First-principles data

Calculations on Au1 Sb1 Ti1 Zn1 (Cm, monoclinic) with r2SCAN+rVV10 yield a unit cell volume of 607.4 Å³ and a number of atoms in the cell of 32.
With r2SCAN+rVV10, we obtain for Ba3 S7 Sn2 (P2_1/c, monoclinic) a volume of the unit cell (Z = 4) of 1381 Å³.
Calculations on Cd1 S5 Zn4 (R3m, rhombohedral) with SevenNet-0 (machine-learned potential) yield a conventional cell volume (hexagonal axes) of 640.7 Å³ and a number of formula units Z of 3.
Calculations on PbAs2S4 (R-3m) with r2SCAN+rVV10+SOC yield a unit cell volume (hexagonal axes) of 456.4 Å³ and a number of formula units Z of 3.
Calculations on Al2 La4 Pd1 Pt1 (Pmm2, orthorhombic) with PET-OMat-S (machine-learned potential) yield a unit cell volume (8 atoms) of 218.1 Å³.
Calculations on wurtzite BeO with DFT-LDA yield a cell volume (Z = 2) of 26.53 Å³ and a volume per atom of 6.632 Å³.
Calculations on Ga1 Hf2 Zr3 (P4/mmm, tetragonal) with GGA-PBEsol yield a unit-cell volume (6 atoms) of 124.6 Å³.
With r2SCAN+rVV10, we obtain for Cl6 K1 Sb1 (R-3m, rhombohedral) a volume of the conventional unit cell (hexagonal axes) of 667.7 Å³ and a number of atoms in the cell of 24.
With GGA-PBE, we obtain for In4 Rh2 Tm3 (P-6, hexagonal) a conventional cell volume (9 atoms) of 199.8 Å³.
With MACE-MPA-0 (machine-learned potential), we obtain for Ti3NbAl12 (Im-3m) a unit cell volume of 499.0 Å³ and a number of atoms in the cell of 32.
With r²SCAN, we obtain for S6 Se2 V5 (C2/m, monoclinic) a unit cell volume of 474.8 Å³, a number of formula units Z of 2 and a volume per atom of 18.26 Å³.
With PET-OMat-S (machine-learned potential), we obtain for Cl6 Cs1 In1 Mn1 (P312, trigonal) a unit cell volume (9 atoms) of 303.5 Å³.